Formula, Space group, System, Method, Calculated E_LUMO − E_HOMO [eV]
ordered HgS₀.₂₅Se₀.₇₅, P3m1, -, LDA, 0.000
CsMg₄As₃, P4/mmm, "neutral vacant As site (Va_As) (8-fold site), 32-atom host supercell", DD-PBE0, 0.000